Compound  Space group  Functional  Result
CdSnZn2O4  Imm2, orthorhombic  MACE-MPA-0+D3(BJ) (machine-learned potential)  unit cell volume 242.0 Å³; number of formula units Z 2
Ba3SnO  Cmcm  r²SCAN  unit cell volume (20 atoms) 665.8 Å³